DFT results

Calculations on Zn2MgCa7 (I4/mmm) with r²SCAN yield a K0 of 23 GPa.